DFT results

hcp hafnium; DFT (PBEsol); unit cell volume (2 atoms) 43.45 Å³
InYb₂ (space group No. 62); r2SCAN meta-GGA; conventional cell volume 349.0 Å³; number of formula units Z 4
Pd₂Pt₇ (space group No. 162); DFT (PBEsol); conventional cell volume (9 atoms) 133.8 Å³
KScTe2 (space group R-3m); HSE06 hybrid DFT; volume of the conventional unit cell (hexagonal axes, 12 atoms) 390.2 Å³
Ba2PtH4 (space group I4/mmm); BLYP+D3(BJ)-ATM; volume of the unit cell 238.9 Å³; number of formula units Z 2
PtCoSr₂O₆ (space group No. 87); DFT (PBEsol); volume of the unit cell 233.9 Å³; number of atoms in the cell 20
GaIn₂PAs₂ (space group No. 156); DFT (PBEsol); conventional cell volume (Z = 1) 152.7 Å³
Ca₈LiNa₃Rb₄I₂₄ (space group No. 8); r2SCAN+rVV10; conventional cell volume 3413 Å³; number of formula units Z 2; volume per atom 42.66 Å³
Na2PtH6 (space group I4/mmm); r2SCAN meta-GGA; unit-cell volume (18 atoms) 225.9 Å³; volume per atom 12.55 Å³
AgGa₅SeS₇ (space group No. 160); PET-OMat-S (machine-learned potential); unit cell volume (hexagonal axes, 42 atoms) 853.6 Å³; volume per atom 20.32 Å³
germanium antimonide (space group No. 164); r2SCAN+rVV10; unit-cell volume (Z = 2) 110.9 Å³
ordered Ga₀.₅Al₁.₅O₃ (space group No. 2); HSE06 hybrid DFT; conventional cell volume (20 atoms) 191.8 Å³
ordered SnS₀.₅Se₀.₅ (space group No. 166); DFT (PBE); conventional cell volume (hexagonal axes) 322.2 Å³; number of atoms in the cell 12
ZnCd₂Te₃ (space group No. 44); DFT-LDA; cell volume V (12 atoms) 376.0 Å³
VGa₃₅N₃₆ (space group No. 156); r2SCAN meta-GGA; unit cell volume (72 atoms) 820.8 Å³
MgCaSrN₆C₆O₆ (space group No. 146); HISS; conventional cell volume (hexagonal axes, Z = 3) 646.5 Å³
Zn₆HgCdS₈ (space group No. 156); Stillinger-Weber (force field); unit cell volume (16 atoms) 336.2 Å³
Ni2PtCl6 (space group P-3m1); r2SCAN meta-GGA; volume of the unit cell (9 atoms) 195.8 Å³
Cu₂Mg₂Sc (space group No. 2); r2SCAN meta-GGA; unit cell volume 91.90 Å³; number of formula units Z 1
cubic scandium oxide; PBE0; unit cell volume (Z = 16) 948.0 Å³
TiZr₂Pb₃O₉ (space group No. 38); SevenNet-l3i5 (machine-learned potential); cell volume V (30 atoms) 433.8 Å³
rubidium hexachlorostannate (space group No. 164); r2SCAN meta-GGA; cell volume V (Z = 1) 263.3 Å³
AuV₄ (space group No. 87); r2SCAN meta-GGA; volume of the unit cell 139.5 Å³; number of atoms in the cell 10
Al₅MoNbTi (space group No. 123); DFT (PBEsol); cell volume 124.7 Å³; number of formula units Z 1